Computed values

1. IrPdAl4 (space group No. 12): r2SCAN meta-GGA partial DOS of Ir 5d states at EF per eV and Ir atom 0.29, partial DOS of Pd 4d states at EF per eV and Pd atom 0.13, partial DOS of Al 3p states at EF per eV and Al atom 0.13